Compound & Space group & System & Method & Δz of surface H (positive away from the slab center) [Å] \\
\hline
(100)-oriented C10H8CdClN3O2 surface & No. 2 & terminated by a half-occupied layer of H over H & r²SCAN+rVV10 & 0.02 \\